DFT results

Calculations on monoclinic AgGa₄Al₃ (C2/m) with r²SCAN yield an electrons per atom (filled shells, Ag 4d) of 9.7, a band centre from the Fermi level (filled shells, Ag 4d) of -5.97 eV, an electrons per atom (filled shells, Ga 4s) of 1.2, a band centre from the Fermi level (filled shells, Ga 4s) of -5.66 eV, an electrons per atom (filled shells, Ga 4p) of 1.9 and a band centre from the Fermi level (filled shells, Ga 4p) of -4.30 eV. With r²SCAN, we obtain for trigonal Pa(SO₄)₂Cl (P3̄m1) a hole mass (in the ab plane) of 3.2 m_e and a hole mass (along c) of 5.1 m_e.